First-principles data

Substitutional C on the O site next to substitutional C on the Al site in alpha-Al2O3 was studied in hybrid DFT (HSE06) (remark: a level of C_Al–C_O may be missing; shallow levels aren't counted), where its lowest stable charge state equals -3 e.
C2/m As2Te3(001) on Pnma YF3(111) was studied in r2SCAN+rVV10, where its work per unit area to separate the interface into two free surfaces equals 0.37 J m-2, its minimum interfacial distance equals 2.82 Å and its potential step due to the interface dipole equals -0.42 eV.
FeNi14Si (P4/mmm) was studied in hybrid DFT (HSE06), where its theoretical energy gap equals 0.00 eV.
the tetragonal intermetallic Ru2CoNi2Al5 (110) surface (P4/mmm, #123) (4.2 Å slab) was studied in DFT (r2SCAN), where its nearest-neighbor distance averaged over all atoms equals 2.469 Å, its separation of the film's two opposite outermost atomic planes equals 2.278 Å and its shortest nearest-neighbor distance equals 2.432 Å.